First-principles data

TiCu₄ZnAl₂ (I4₁/amd, no. 141) by DFT-r2SCAN → ρλ along the worst axis 41.7 ×10⁻¹⁶ Ω m²